Calculated properties

PdBF₇ (P2/c, No. 13) by r²SCAN -> cell volume V 252.9 Å³, number of formula units Z 2, volume per atom 14.05 Å³
Pb₃BaSe₄ (Pm3̄m, No. 221) by PET-OMAD-S (machine-learned potential) -> cell volume V 242.4 Å³, number of formula units Z 1, volume per atom 30.30 Å³
Ga₂Ge₃Bi₅ (P1, No. 1) by r2SCAN+rVV10 -> cell volume V (80 atoms) 2316 Å³
LiCsO (I4/mmm, No. 139) by r²SCAN -> cell volume V 580.8 Å³, number of atoms in the cell 24, volume per atom 24.20 Å³